| Formula | Space group | Method | Net moment [μB/atom] |
|---|---|---|---|
| In₂Au₂Mg₃ | I4/mmm, tetragonal | DFT-PBE | 0.00 |